DFT results

Compound & Space group & Theory & Result \\
\hline
CaYAgIn & F-43m & r2SCAN & electron occupation of the 5p subshell per indium atom 3.1; In 5p-band center vs. E_F (occupied states) -1.46 eV \\
HfTaFe2 & Fm-3m & r2SCAN & electron occupation of the 5d subshell per hafnium atom 3.2; Hf 5d-band center vs. E_F (occupied states) -2.75 eV; electron occupation of the 5d subshell per tantalum atom 4.0; Ta 5d-band center vs. E_F (occupied states) -2.67 eV; electron occupation of the 3d subshell per iron atom 6.9; Fe 3d-band center vs. E_F (occupied states) -2.05 eV \\
A15 Zr3Sn & - & r2SCAN & electron occupation of the 4d subshell per zirconium atom 3.1; Zr 4d-band center vs. E_F (occupied states) -1.51 eV; electron occupation of the 5s subshell per tin atom 1.3; Sn 5s-band center vs. E_F (occupied states) -8.11 eV; electron occupation of the 5p subshell per tin atom 3.1; Sn 5p-band center vs. E_F (occupied states) -2.94 eV \\
Sr2Ca2Au & C2/m & r2SCAN & electron occupation of the 5d subshell per gold atom 9.9; Au 5d-band center vs. E_F (occupied states) -4.88 eV \\